Simulation summary

1. CsKAgSb [Pbcm]: r²SCAN+rVV10 total magnetic moment per formula unit 0.00 μB
2. InGeSe [R-3m]: optB86b-vdW net magnetic moment 0.00 μB/formula unit
3. CoGaGe [P21/m]: r2SCAN meta-GGA net moment 0.00 μB/formula unit
4. Cu2CoGeS4 [I-42m]: r2SCAN meta-GGA total magnetic moment per formula unit 0.00 μ_B
5. Zr3TaN4 [R-3m]: r2SCAN meta-GGA magnetic moment 0.00 μB/formula unit
6. PdAs2 [Pnnm]: r2SCAN meta-GGA magnetic moment 0.00 μB/formula unit
7. NaTlO2 [R-3m]: r2SCAN meta-GGA total magnetic moment 0.00 μB/formula unit
8. LiAlC [P6_3mc]: r2SCAN meta-GGA magnetic moment 0.00 μB per formula unit
9. FeZnAsCl [Cm]: DFT-LDA net magnetic moment 0.00 μB per formula unit
10. CsBaBi [P-62m]: r2SCAN meta-GGA net magnetic moment 0.00 μB/formula unit
11. NaMnVO4 [Pnma]: r²SCAN+U total spin moment 0.00 μB per formula unit
12. CrSeBr [Pmmn]: r²SCAN+rVV10 (remark: the magnetic order is undecided) total spin moment 3.0 μB per formula unit
13. double perovskite Ba2NiMoO6 [Fm-3m]: r²SCAN+U net magnetic moment 0.00 μB/formula unit
14. La4CuO7 [C2/m]: r2SCAN meta-GGA net moment per formula unit 0.00 μB
15. RuRh2AgZn4 [I4/mmm]: r2SCAN meta-GGA total magnetic moment 0.00 μB per formula unit
16. Na2AgMnF6 [Fm-3m]: DFT-LDA (remark: another spin order may be lower) total spin moment 4.0 μB/formula unit
17. Pd2NiIn [P4/mmm]: HSE06 hybrid DFT (remark: another spin order may be lower) net magnetic moment 1.18 μB per formula unit
18. Rh2CoIn [I4/mmm]: vdW-DF2 (remark: another spin order may be lower) magnetic moment per formula unit 2.82 μB
19. RbAsSe2 [P2_1/c]: r²SCAN+rVV10 total spin moment per formula unit 0.00 μB
20. PO [Cmce]: r²SCAN+rVV10 net magnetic moment 0.00 μB/formula unit
21. MoW2FeS4 [P-1]: r2SCAN meta-GGA (remark: another spin order may be lower) magnetic moment 3.98 μB/formula unit
22. LiSiS [P-3m1]: r²SCAN+rVV10 magnetic moment per formula unit 0.00 μB
23. SrRh3O6 [C2/m]: r2SCAN meta-GGA (remark: the magnetic order is undecided) total magnetic moment 0.99 μB per formula unit
24. Pd8Au2Hg [C2/m]: r2SCAN meta-GGA (remark: the magnetic order is undecided) magnetic moment 0.72 μB/formula unit